PuBrCl (P3m1)
functional: r2SCAN+rVV10
average QTAIM atomic volume of Pu: 22.7 Å3
average QTAIM atomic volume of Br: 33.4 Å3
average QTAIM atomic volume of Cl: 29.3 Å3

Ag$_2$AsSe$_2$S (Cmc2$_1$)
functional: r2SCAN+rVV10
average QTAIM atomic volume of Ag: 22.3 Å3
average QTAIM atomic volume of As: 19.4 Å3
average QTAIM atomic volume of Se: 28.4 Å3
average QTAIM atomic volume of S: 25.1 Å3

SrMg2Ga (P4/nmm)
functional: DFT (r2SCAN)
average QTAIM atomic volume of Sr: 22.0 Å3
average QTAIM atomic volume of Mg: 19.9 Å3
average QTAIM atomic volume of Ga: 47.2 Å3

CaBeB14 (Imma)
functional: DFT (r2SCAN)
average QTAIM atomic volume of Ca: 11.2 Å3
average QTAIM atomic volume of Be: 1.8 Å3
average QTAIM atomic volume of B: 7.8 Å3

Co$_2$RhSe$_6$ (C2/m)
functional: DFT (r2SCAN)
average QTAIM atomic volume of Co: 10.5 Å3
average QTAIM atomic volume of Rh: 15.3 Å3
average QTAIM atomic volume of Se: 20.9 Å3

Mn$_3$RhPt$_4$ (Cmmm)
functional: DFT (r2SCAN)
average QTAIM atomic volume of Mn: 10.1 Å3
average QTAIM atomic volume of Rh: 14.7 Å3
average QTAIM atomic volume of Pt: 18.0 Å3

ScPSe$_2$S$_2$ (P-1)
functional: r2SCAN+rVV10
average QTAIM atomic volume of Sc: 10.9 Å3
average QTAIM atomic volume of P: 12.0 Å3
average QTAIM atomic volume of Se: 30.3 Å3
average QTAIM atomic volume of S: 27.8 Å3

Sc$_5$ZrZn$_4$ (P4/mmm)
functional: DFT (r2SCAN)
average QTAIM atomic volume of Sc: 12.8 Å3
average QTAIM atomic volume of Zr: 32.2 Å3
average QTAIM atomic volume of Zn: 24.9 Å3